crystal & space group & method & result \\
\hline
Be5 Fe1 & P-3m1 & DFT-r2SCAN & volume of the unit cell 101.2 Å³; number of formula units Z 2; volume per atom 8.430 Å³ \\
Cu1 Zn5 & Cmmm & MACE-MPA-0 (machine-learned potential) & volume of the conventional unit cell (12 atoms) 168.8 Å³ \\
Tl4ZnTe3 & Iba2 & r2SCAN+rVV10 & conventional cell volume (Z = 4) 1032 Å³ \\
As2 Ga1 Li1 Na2 & Cmce & DFT-HSE06 & volume of the unit cell (48 atoms) 993.6 Å³ \\
spinel CdCr2Se4 & Fd-3m & DFT-PBEsol & volume of the conventional unit cell (Z = 8) 1217 Å³ \\
SiC2N4 & Pn-3m & WC & cell volume (14 atoms) 304.8 Å³ \\
Cu1 La1 O4 Ti1 & Cmme & DFT-r2SCAN & cell volume V 375.2 Å³; number of formula units Z 4 \\
Co1 Hf2 N2 & I4/mmm & DFT-r2SCAN & unit cell volume 116.2 Å³; number of atoms in the cell 10 \\